[MACE-MPA-0 (machine-learned potential)] Al1 Au1 Ge2 Sc2 (Pmm2): unit cell volume = 111.1 Å³, number of atoms in the cell = 6, volume per atom = 18.52 Å³
[r2SCAN+U] Co3 La4 O9 (Pnma): conventional cell volume = 885.8 Å³, number of formula units Z = 4
[DFT (r2SCAN)] double perovskite Ba2YBiO6: cell volume = 636.8 Å³, number of formula units Z = 4
[HISS] Cd3 Se2 Te2 Zn1 (Amm2): unit cell volume = 479.5 Å³, number of formula units Z = 2, volume per atom = 29.97 Å³
[DFT (r2SCAN)] Heusler TiFe2Sn (Fm-3m): unit cell volume = 215.5 Å³, number of atoms in the cell = 16, volume per atom = 13.47 Å³
[r2SCAN+rVV10] Ce2 Gd1 Rb8 S12 Ta1 (C2): unit cell volume = 1383 Å³, number of formula units Z = 2
[r2SCAN+rVV10] Be1 Ga2 Te2 (P-4m2): unit cell volume = 537.4 Å³, number of formula units Z = 4
[r2SCAN+rVV10] In2ZrS4Br2 (C2/m): volume of the conventional unit cell = 454.1 Å³, number of atoms in the cell = 18, volume per atom = 25.23 Å³
[PET-MAD-S 1.6 (machine-learned potential)] B2 MgTl (Pm-3m): cell volume (2 atoms) = 47.92 Å³, volume per atom = 23.96 Å³
[DFT (r2SCAN)] B1 O3 W1 (C2/c): unit cell volume (Z = 8) = 344.4 Å³
[PBE+U] La3Mn2O7 (Cmcm): cell volume V (48 atoms) = 669.6 Å³
[DFT (LDA)] ordered Ba0.5Sr0.5F (R-3m): volume of the unit cell (hexagonal axes) = 317.0 Å³, number of atoms in the cell = 12
[DFT (r2SCAN)] Th2OsSi3 (Imm2): unit cell volume = 248.5 Å³, number of formula units Z = 2
[MACE-MPA-0 (machine-learned potential)] In2PAs (P3m1): cell volume (4 atoms) = 112.3 Å³
[r2SCAN+rVV10] CsNbN2 (I-42d): unit-cell volume = 333.3 Å³, number of atoms in the cell = 16
[HSE06+D3] Na2Li2CaBi2 (R-3m): cell volume (hexagonal axes) = 506.9 Å³, number of formula units Z = 3
[PET-OMAD-S (machine-learned potential)] Bi1 Sb1 Te4 (C2/m): unit cell volume (Z = 2) = 377.2 Å³
[PET-OMAD-S (machine-learned potential)] Hf1 S4 Sr2 (Pbam): unit-cell volume = 337.0 Å³, number of atoms in the cell = 14
[r2SCAN+D4] dysprosium arsenide (Fm-3m): volume of the conventional unit cell = 193.6 Å³, number of atoms in the cell = 8
[DFT (PBEsol)] Al1 F10 Ga1 Na4 (C2/m) (remark: doubtful: it relaxed to a cell whose proportions differ from the given one's by over 8%): unit cell volume = 407.0 Å³, number of formula units Z = 2
[DFT (PBEsol)] Cs1 Fe1 O2 (P2_13): unit-cell volume = 576.3 Å³, number of atoms in the cell = 32
[DFT (r2SCAN)] Ca3 In2 O6 (Pbam): volume of the conventional unit cell = 585.2 Å³, number of formula units Z = 4, volume per atom = 13.30 Å³
[DFT (PBEsol)] Ga1 Hf1 V1 (I4/mmm): unit-cell volume (Z = 4) = 196.0 Å³, volume per atom = 16.33 Å³
[DFT (PBEsol)] Bi1 Nb1 Te4 (Imma): cell volume = 774.4 Å³, number of formula units Z = 4
[r2SCAN0] Cs2 S1 Se4 Ta2 Te1 (P1): unit-cell volume (10 atoms) = 322.6 Å³, volume per atom = 32.26 Å³
[DFT (r2SCAN)] double perovskite Ba2MnWO6 (Fm-3m): conventional cell volume = 552.8 Å³, number of atoms in the cell = 40, volume per atom = 13.82 Å³
[DFT (r2SCAN)] MgPt2Al5 (Immm): unit cell volume = 273.8 Å³, number of formula units Z = 2
[DFT (r2SCAN)] FeAl (Pnma) (remark: doubtful): unit-cell volume = 102.1 Å³, number of atoms in the cell = 8
[hybrid DFT (HSE06)] Ga1 Ge2 Li1 N4 (I-4): cell volume = 174.1 Å³, number of atoms in the cell = 16
[DFT (r2SCAN)] ordered Cd0.2Zn0.8S (P3m1): cell volume V = 413.4 Å³, number of atoms in the cell = 20
[rev-vdW-DF2] Nb4 Ta1 (I4/mmm): volume of the conventional unit cell = 178.7 Å³, number of formula units Z = 2, volume per atom = 17.87 Å³
[DFT (r2SCAN)] Mn2Co3Ga (Cmmm): unit cell volume (Z = 4) = 283.2 Å³